We ran PBE on Si4Ge3C (P-43m) and found that its unit-cell volume is 147.6 Å³ and its number of atoms in the cell is 8. When Zr2CuSi4 (Cmcm) is calculated with r²SCAN+rVV10, the unit-cell volume (28 atoms) is 445.2 Å³. When Na4NiO3 (C2/m) is calculated with r²SCAN+U, the unit-cell volume (32 atoms) is 424.0 Å³ and the volume per atom is 13.25 Å³. When CsHgAlCl6 (P312) is calculated with r²SCAN, the unit-cell volume is 290.3 Å³ and the number of formula units Z is 1. We ran r²SCAN on LaInCN2O2 (P3m1) and found that its unit-cell volume is 102.5 Å³, its number of formula units Z is 1 and its volume per atom is 14.64 Å³. We ran MACE-MPA-0 (machine-learned potential) on Pd2AuSbSn (P3m1) and found that its unit-cell volume (5 atoms) is 101.5 Å³. We ran r²SCAN+rVV10 on HgZnO2 (P6_3/mmc) and found that its unit-cell volume is 105.9 Å³ and its number of formula units Z is 2. When ZrHfSi2 (Pmmn) is calculated with LDA, the unit-cell volume is 136.8 Å³ and the number of formula units Z is 2.